Q: What does r2SCAN give for orthorhombic Ge1 Ni1 Tb1 (Pnma) (remark: 4f moments left out)?
A: The net moment per formula unit is 0.00 μB.

Q: What does r2SCAN give for Sr3Cr2W2O12 (P-4m2)?
A: The net moment per formula unit is 0.00 μB.

Q: What does r2SCAN give for monoclinic Cr1 O8 Rb1 Ti3 (Cm) (remark: other calculations of this phase find no net moment)?
A: The net moment per formula unit is 3.0 μB.

Task: estimate the r2SCAN+rVV10 result for monoclinic At5 Ce4 Ru1 (C2/m).
Answer: net moment per formula unit 0.00 μB

Q: What does r2SCAN give for BaRuO3 (P63/mmc) (remark: the magnetic order is undecided)?
A: The net moment per formula unit is 0.47 μB.

Q: What does HSE06 give for tetragonal Au1 Mn1 Zn2 (I-4m2)?
A: The net moment per formula unit is 4.30 μB.

Q: What does PBEsol give for orthorhombic Co6 Cr1 W1 (Pmm2) (remark: doubtful; another spin order may be lower)?
A: The net moment per formula unit is 2.38 μB.

Q: What does r2SCAN+U give for Bi2Mg8O11 (C2)?
A: The net moment per formula unit is 0.00 μB.